Calculated properties

formula  space group  method  result
tantalum(V) nitride (001) (Cmcm) deposited on potassium bromate (11-20) (R3m)  -  r2SCAN+rVV10  work of separation W_sep 1.15 J/m2; shortest nearest-neighbour distance across the interface 1.80 Å; interfacial dipole -0.13 eV
I2BrF  C2/m  r2SCAN+D3(BJ)  Γ-point frequency of the computational cell's topmost phonon branch 408.5 cm^-1; mixing energy relative to IBr and IF in the Cmcm structure -6.159 meV/atom